Calculated properties

crystal & space group & functional & EFG asymmetry parameter η at the La site & EFG tensor eigenvalue V$_{zz}$ for Y [×10²¹ V/m²] & EFG asymmetry parameter η at the Y site \\
\hline
La-Y-Au compound LaYAu & No. 129 & r2SCAN & 0.00 & 1.24 & 0.00 \\